First-principles data

compound, symmetry, theory, remark, result
KPS3, "Immm, no. 71", DFT (r2SCAN), -, conventional cell volume 530.6 Å³; number of formula units Z 4
Rh5Co4Zr, "P4/m, no. 83", DFT (r2SCAN), -, conventional cell volume 136.0 Å³; number of formula units Z 1
InCaSCl, "R3m, no. 160", rVV10, -, conventional cell volume (hexagonal axes) 335.3 Å³; number of formula units Z 3
In3As2S, "P-3m1, no. 164", TM, -, conventional cell volume 132.2 Å³; number of formula units Z 1
Ga2Hf, "P6/mmm, no. 191", DFT (r2SCAN), -, conventional cell volume (3 atoms) 51.65 Å³
Al2Pd, "Fm-3m, no. 225", DFT (r2SCAN), -, conventional cell volume 205.6 Å³; number of atoms in the cell 12; volume per atom 17.14 Å³
Al3PdIr2Zr3, "P-62m, no. 189", DFT-PBEsol, -, conventional cell volume (Z = 1) 154.2 Å³
ZrIBr, "P21/m, no. 11", r2SCAN+rVV10, -, conventional cell volume 346.1 Å³; number of atoms in the cell 12; volume per atom 28.84 Å³
Pt9FeZr2, "P4/mmm, no. 123", DFT (r2SCAN), -, conventional cell volume 188.9 Å³; number of formula units Z 1
CaB2Se4, "Cccm, no. 66", DFT-PBEsol, -, conventional cell volume (28 atoms) 568.4 Å³
SnKSb, "P63mc, no. 186", r2SCAN+rVV10, -, conventional cell volume 215.6 Å³; number of formula units Z 2
GdI3O9, "P21/c, no. 14", hybrid DFT (HSE06), -, conventional cell volume 832.0 Å³; number of formula units Z 4
GaV3N, "Cmcm, no. 63", DFT (r2SCAN), -, conventional cell volume 235.6 Å³; number of atoms in the cell 20
ordered Zr0.5Ti0.5PtSi2, "Pm, no. 6", DFT-PBE, -, conventional cell volume 122.4 Å³; number of atoms in the cell 8
Cr4MnCu3O12, "Im-3, no. 204", DFT (r2SCAN), -, conventional cell volume 372.0 Å³; number of atoms in the cell 40; volume per atom 9.300 Å³
ZrHfCN, "P3m1, no. 156", DFT-PBEsol, -, conventional cell volume 48.21 Å³; number of atoms in the cell 4
Zn2CdSeTe2, "P2, no. 3", DFT-PBEsol, -, conventional cell volume (Z = 1) 150.1 Å³
GaZnBa, "P4/nmm, no. 129", vdW-DF-C09, -, conventional cell volume 154.6 Å³; number of atoms in the cell 6; volume per atom 25.77 Å³
Fe2SrBa3Se9, "P3m1, no. 156", PET-OMat-S (machine-learned potential), not the ground state, conventional cell volume (Z = 1) 453.8 Å³; volume per atom 30.25 Å³
Cu2NiBa, "R-3m, no. 166", DFT-PBEsol, -, "conventional cell volume (hexagonal axes, 12 atoms) 239.1 Å³; volume per atom 19.93 Å³"
Ru4Ag3, "R-3m, no. 166", DFT (r2SCAN), -, conventional cell volume (hexagonal axes) 318.7 Å³; number of atoms in the cell 21
BiSbO4, "P-1, no. 2", DFT (r2SCAN), -, conventional cell volume 321.6 Å³; number of atoms in the cell 24; volume per atom 13.40 Å³
Ba2SrTi3O9, Pm, DFT-PBEsol, -, conventional cell volume 185.8 Å³; number of atoms in the cell 15; volume per atom 12.39 Å³
CaB2O4, "Cccm, no. 66", SCAN+rVV10, -, conventional cell volume (28 atoms) 266.7 Å³
SnCsSb, "P3m1, no. 156", hybrid DFT (HSE06), -, conventional cell volume 124.7 Å³; number of atoms in the cell 3
V2Rb7F11, "I4/mmm, no. 139", DFT (r2SCAN), -, conventional cell volume (Z = 2) 756.8 Å³
BiAuCs2, "Cmcm, no. 63", r2SCAN+D3(BJ), -, conventional cell volume 687.0 Å³; number of atoms in the cell 16
SnZnTi2, "I4/mmm, no. 139", hybrid DFT (HSE06), -, conventional cell volume (8 atoms) 136.4 Å³; volume per atom 17.04 Å³
MnCdS2, "R-3m, no. 166", MACE-MPA-0 (machine-learned potential), -, conventional cell volume (hexagonal axes) 233.0 Å³; number of atoms in the cell 12
BaSb2S4, "P21, no. 4", r2SCAN+rVV10, -, conventional cell volume 392.1 Å³; number of atoms in the cell 14
Ga6As5Sb, "P3m1, no. 156", DFT (LDA), -, conventional cell volume 278.7 Å³; number of atoms in the cell 12; volume per atom 23.22 Å³
W2MoSnC4, P3m1, DFT-PBEsol, -, conventional cell volume (Z = 1) 103.9 Å³